When a two-dimensional crystal of SnPt₂O₆ (space group C2/m, monoclinic) (layer number N = 1) is calculated with SevenNet-l3i5+D3(BJ) (machine-learned potential), the cleavage energy Ecl is 0.40 J/m^2.